First-principles data

* Ti₄Cu₂N (space group #227): r²SCAN E above hull 0.0 meV atom⁻¹, atomization energy per atom 5.20 eV/atom, total DOS at the Fermi energy 0.55 per eV per atom, bare linear specific-heat coefficient γ_b 9.03 mJ/(mol K²), crystal density 5.96 g/cm3
* BaSn₅Te₇ (space group #63): r2SCAN+rVV10 E above hull 26 meV atom⁻¹, atomization energy per atom 3.38 eV/atom, total DOS at the Fermi energy 0.47 per eV per atom, bare linear specific-heat coefficient γ_b 14.4 mJ/(mol K²), crystal density 6.24 g/cm3, DFT+SOC formation energy -0.524 eV/atom
* Zr3Rh2PtAl3 (space group P-62m): r²SCAN E above hull 7 meV atom⁻¹, atomization energy per atom 5.92 eV/atom, total DOS at the Fermi energy 0.47 per eV per atom, bare linear specific-heat coefficient γ_b 9.90 mJ/(mol K²), crystal density 8.02 g/cm3, DFT+SOC formation energy -0.985 eV/atom
* sodium hexafluorogallate (Na3GaF6) (space group #14): r2SCAN, harmonic, at constant volume harmonic phonon specific heat C_ph at 298 K using the r2SCAN functional 215 J/(mol K)
* LaAuZn2 (space group Amm2): r²SCAN E above hull 63 meV atom⁻¹, atomization energy per atom 3.11 eV/atom, total DOS at the Fermi energy 0.52 per eV per atom, bare linear specific-heat coefficient γ_b 4.92 mJ/(mol K²), crystal density 9.43 g/cm3, DFT+SOC formation energy -0.544 eV/atom
* Sc₄W₂Al₃C₃ (space group #15): r²SCAN E above hull 0.0 meV atom⁻¹, atomization energy per atom 6.01 eV/atom, total DOS at the Fermi energy 0.40 per eV per atom, bare linear specific-heat coefficient γ_b 11.3 mJ/(mol K²), crystal density 5.96 g/cm3, DFT+SOC formation energy -0.531 eV/atom
* Ti5MoZn4 (space group P4/mmm): r²SCAN E above hull 19 meV atom⁻¹, atomization energy per atom 3.72 eV/atom, total DOS at the Fermi energy 0.55 per eV per atom, bare linear specific-heat coefficient γ_b 13.0 mJ/(mol K²), crystal density 6.37 g/cm3
* Ti4NiAl7 (space group Immm), (001) surface, 6.0 Å film: PBEsol+DMFT electronic specific-heat coefficient γ 48.22 mJ/(mol K²)
* Ba₂Ag₇Zn₂ (space group #12): r²SCAN E above hull 83 meV atom⁻¹, atomization energy per atom 2.59 eV/atom, total DOS at the Fermi energy 0.46 per eV per atom, bare linear specific-heat coefficient γ_b 12.0 mJ/(mol K²), crystal density 7.30 g/cm3
* Sr4PdSn (space group C2/c): r²SCAN E above hull 86 meV atom⁻¹, atomization energy per atom 2.95 eV/atom, total DOS at the Fermi energy 0.55 per eV per atom, bare linear specific-heat coefficient γ_b 7.74 mJ/(mol K²), crystal density 4.17 g/cm3, DFT+SOC formation energy -0.521 eV/atom
* V₂Rh₉Zn (space group #123): r²SCAN E above hull 15 meV atom⁻¹, atomization energy per atom 5.33 eV/atom, total DOS at the Fermi energy 0.74 per eV per atom, bare linear specific-heat coefficient γ_b 21.0 mJ/(mol K²), crystal density 11.19 g/cm3
* Fe₅Ni (space group #123), -1.5% uniaxial strain along [001]: PBEsol+DMFT (remark: not the ground state) electronic specific-heat coefficient γ 139.56 mJ/(mol K²)
* Rb₄RhSCl₁₂ (space group #123): r2SCAN+rVV10 E above hull 1 meV atom⁻¹, atomization energy per atom 2.96 eV/atom, total DOS at the Fermi energy 0.24 per eV per atom, bare linear specific-heat coefficient γ_b 10.4 mJ/(mol K²), crystal density 3.20 g/cm3
* NbZn₂Al (space group #123): r²SCAN E above hull 0.0 meV atom⁻¹, atomization energy per atom 3.57 eV/atom, total DOS at the Fermi energy 0.21 per eV per atom, bare linear specific-heat coefficient γ_b 2.00 mJ/(mol K²), crystal density 6.93 g/cm3
* ZrNiCu₄ (space group #216): r²SCAN E above hull 27 meV atom⁻¹, atomization energy per atom 4.48 eV/atom, total DOS at the Fermi energy 0.31 per eV per atom, bare linear specific-heat coefficient γ_b 4.32 mJ/(mol K²), crystal density 8.63 g/cm3
* diantimony trisulfide (Sb2S3) (space group #14): r2SCAN+rVV10 entropy of lattice vibrations at 50 K 28.5 J/(mol K), entropy of lattice vibrations at 100 K 69.0 J/(mol K), entropy of lattice vibrations at 200 K 133.0 J/(mol K), entropy of lattice vibrations at 298 K 177.5 J/(mol K), entropy of lattice vibrations at 600 K 261.0 J/(mol K), entropy of lattice vibrations at 1000 K 324.0 J/(mol K) [measured: Sb2S3 (orthorhombic, Pnma): standard entropy 182 J/(mol K)]